First-principles data

With r2SCAN meta-GGA, we obtain for Mg8ZnGa2 [Immm] a reflectance at 450 nm of 81 %, a reflectance at 550 nm of 78 %, a reflectance at 633 nm of 76 % and a reflectance at 650 nm of 76 %.
With r2SCAN+rVV10, we obtain for RbKSiTe3 [No. 2] a DOS-weighted average of E − E_VBM over occupied Te 5s states of -10.05 eV, a number of 5p electrons per tellurium atom in filled states of 4.7 and a DOS-weighted average of E − E_VBM over occupied Te 5p states of -1.39 eV.